We ran r2SCAN on the (001) surface of Sc2Mn2GeSiC (Cm) (ending in Ge over Sc) and found that its work function Φ is 4.4 eV. We ran r2SCAN on the (41-50) surface of Nb6Tc7Al (R-3) and found that its work function Φ is 4.2 eV. We ran r2SCAN on the (211) surface of Nb6NiAl (Pm-3) and found that its work function Φ is 4.0 eV. When the (11-20) surface of MgVMo3N6 (P-6c2) is calculated with PBEsol, the work function Φ is 3.9 eV.